1. Co4Sb2Y (space group P4_2/mnm): r2SCAN site-resolved magnetic moment (Co) 1.69 μB
2. CoGd2I2Si (space group P3m1): r2SCAN+rVV10 site-resolved magnetic moment (Co) -1.08 μB, site-resolved magnetic moment (Si) -0.06 μB
3. F6PaSr (space group Fm-3m): r2SCAN site-resolved magnetic moment (Pa) 0.80 μB
4. F8Na6Ni (space group Fm-3m): r2SCAN+U site-resolved magnetic moment (Ni) 1.74 μB
5. MoTe2Zr6 (space group P-62m): r2SCAN site-resolved magnetic moment (Mo) 0.21 μB
6. Nb3O12Ra4V (space group Im-3m): r2SCAN+U site-resolved magnetic moment (Nb) -0.09 μB, site-resolved magnetic moment (V) 2.06 μB
7. Cl3CuRb (space group P6_3/mmc): r2SCAN+rVV10 site-resolved magnetic moment (Cu) 0.57 μB, site-resolved magnetic moment (Cl) 0.12 μB
8. Ba2BiO6Pt (space group Fm-3m): r2SCAN site-resolved magnetic moment (Pt) 0.20 μB, site-resolved magnetic moment (O) 0.05 μB
9. F6NiRbRh (space group P312): r2SCAN+U site-resolved magnetic moment (Ni) 1.75 μB, site-resolved magnetic moment (F) 0.03 μB
10. CoCrCsF6 (space group C2/m): r2SCAN+U site-resolved magnetic moment (Co) 2.63 μB
11. Co2VGe (space group Fm-3m): r2SCAN site-resolved magnetic moment (Co) 1.20 μB, site-resolved magnetic moment (V) 0.70 μB
12. Co2O6PaRb3 (space group C2/m): r2SCAN+U site-resolved magnetic moment (Co) 2.65 μB
13. BiMnO8Pa2 (space group I-4): r2SCAN site-resolved magnetic moment (Mn) 3.26 μB
14. EuZnSi (space group P63/mmc): r2SCAN site-resolved magnetic moment (Eu) 6.80 μB, site-resolved magnetic moment (Si) -0.07 μB
15. NaCuPuTeSe2 (space group P21/m): r2SCAN+rVV10 site-resolved magnetic moment (Cu) -0.07 μB, site-resolved magnetic moment (Pu) 4.44 μB, site-resolved magnetic moment (Te) -0.07 μB
16. Ge2V (space group P6_222): r2SCAN site-resolved magnetic moment (V) 0.43 μB